Calculations on BaY(PO4)2 (space group C2/m) with r²SCAN and HSE06 yield a highest infrared-active longitudinal optical mode frequency of 1186 cm⁻¹.

With r2SCAN, we obtain for Tl2P2S6 (space group Immm) a highest infrared-active longitudinal optical mode frequency of 669 cm⁻¹.

Calculations on CoFe2(PO4)3 (space group R-3c) with r²SCAN+U and HSE06 yield a highest infrared-active longitudinal optical mode frequency of 1275 cm⁻¹.

With r2SCAN, we obtain for Pr(HCO2)3 (praseodymium(III) formate) (space group R3m) a highest infrared-active longitudinal optical mode frequency of 3035 cm⁻¹.

With r²SCAN and r²SCAN+rVV10, we obtain for Sc(NH3)Cl3 (space group P-1) a highest infrared-active longitudinal optical mode frequency of 3506 cm⁻¹.

With r2SCAN, we obtain for olivine-type CaYGaO4 a highest infrared-active longitudinal optical mode frequency of 740 cm⁻¹.

With r²SCAN+U and HSE06, we obtain for HfTiF6 (space group R-3m) a highest infrared-active longitudinal optical mode frequency of 621 cm⁻¹.

Calculations on MgCoF6 (space group R-3) with r²SCAN+U and HSE06 yield a highest infrared-active longitudinal optical mode frequency of 727 cm⁻¹.